crystal, symmetry, system, theory, remark, result
Sc₂RhNi, "P4/mmm, no. 123", -, r2SCAN meta-GGA, without LO-TO splitting, highest Γ-point phonon frequency 310 cm^-1
Sr3Ir2Ga9, Immm, -, r2SCAN meta-GGA, -, spectral width of the hyperbolic regime 0.00 eV; ⟨ε_2^inter⟩ (800–2500 nm) 33
Cu₂CdSnTe₃.₆S₀.₄, "I4̄2m, no. 121", statistically disordered mixed crystal, HSE06 hybrid DFT, -, calculated band gap with SOC 0.51 eV; calculated band-gap bowing 0.66 eV; optical bowing coefficient including spin–orbit interaction 0.60 eV
FrCl₄, "P2₁/c, no. 14", -, r²SCAN+rVV10, -, electric field gradient V_zz at Fr 6.99 ×10²¹ V/m²; quadrupole asymmetry parameter for francium 0.64
AgNi₂Te₃, "P3̄m1, no. 164", -, HSE06 hybrid DFT, -, calculated band gap with SOC 0.00 eV
YGaCO, "R3̄m, no. 166", at the lattice parameters of YAlCO, SG4, -, calculated band-gap energy 0.89 eV
TaNi2Si2, Fmmm, -, WC, -, density of states within about 0.4 eV of the Fermi energy 0.523 states/eV per atom
BiFe₂GaO₆, "C2/c, no. 15", -, r²SCAN+U, -, electric field gradient V_zz at Ga -11.3 ×10²¹ V/m²; quadrupole asymmetry parameter for gallium 0.58; magnitude of e²qQ/h at the Ga site 46.8 MHz; highest-frequency Ga NQR line 24.7 MHz
Y₄CN, "Imma, no. 74", "(101) face, terminated by a half layer of N, with 3 Y beneath", r2SCAN meta-GGA, -, surface energy γ 1.23 J m-2
Ag₃SH₂, "Immm, no. 71", -, DFT (PBEsol), -, atomic volume 13.5 Å3/atom
cubic Laves phase TaCr₂, -, "(111) biaxial strain, ε = +2.25%", DFT (PBEsol), -, lowest zone-centre optic mode frequency (negative when imaginary) 144.9 cm^-1
In₄Ga₂NPSb₄, "Pmm2, no. 25", -, r2SCAN meta-GGA, -, mean nearest-neighbour distance of Ga 2.357 Å
Y3RhAl3Sn2, P-62m, 119Sn Mössbauer spectrum, r2SCAN meta-GGA, -, δ(Sn) relative to CaSnO₃ or SnO₂ 1.76 mm/s; ΔE_Q(Sn) 1.23 mm/s; electric field gradient V_zz at Sn -14.9 ×10²¹ V/m²; quadrupole asymmetry parameter for tin 0.00
Cr4O3F9, P1, -, r²SCAN+U, -, B_0 51 GPa
C₂₈H₁₈P₆, "P1̄, no. 2", -, GLLB-SC, -, calculated smallest valence-to-conduction band gap at the same k-point 2.098 eV
Sn₄SbTe₂, "R3̄m, no. 166", -, r2SCAN meta-GGA, -, formation energy -0.12 eV/atom